NiTa2As (space group P21/m) / DFT (PBEsol) / D_calc: 13.75 g/cm³ / energy above the convex hull of competing phases: 22 meV atom⁻¹ / D(EF): 0.51 per eV per atom
Ta0.64Y0.31Ti0.05O2.17 glass / r2SCAN+rVV10 (remark: a learned potential made the glass) / material density: 6.885 g/cm³ / Young's modulus E: 91.296 GPa / mean number of nearest neighbours around a cation: 5.963 / average bond length d_avg: 2.084 Å / E_form: -3.295 eV/atom
strontium disulfide (space group Immm) / HSE06 hybrid DFT / D_calc: 3.143 g/cm³ / mean nearest-neighbour distance: 2.416 Å / lattice constant a: 5.234 Å / lattice constant b: 5.330 Å / c: 5.746 Å / mean distance d_avg of the 8 nearest atoms from the Sr site: 3.076 Å
SnPdRhSrSb (space group P4/nmm) / r2SCAN meta-GGA / D_calc: 7.94 g/cm³
WMoTiO9 (space group P4mm) / r2SCAN meta-GGA / D_calc: 4.643 g/cm³ / lattice constant a: 3.789 Å
Y3SrGe4 (space group Pmmn) / r2SCAN meta-GGA / D_calc: 5.55 g/cm³ / energy above the convex hull of competing phases: 28 meV atom⁻¹ / atomisation energy per atom: 4.59 eV/atom / D(EF): 0.42 per eV per atom
GaSbSe3 (space group Cmc21) / r2SCAN+rVV10 / D_calc: 5.18 g/cm³ / energy above the convex hull of competing phases: 31 meV atom⁻¹ / atomisation energy per atom: 3.25 eV/atom
Se0.69Si0.24As0.07 glass / r2SCAN+rVV10 (remark: a learned potential made the glass) / material density: 3.559 g/cm³ / Young's modulus E: 11.343 GPa / mean coordination number ⟨r⟩: 2.553 / average bond length d_avg: 2.318 Å / E_form: -0.299 eV/atom